| Formula | Functional | Shortest distance across [Å] |
|---|---|---|
| AlSb(100) covered by CuInTe2(001), coincidence cell 2 | r²SCAN+rVV10 | 2.52 |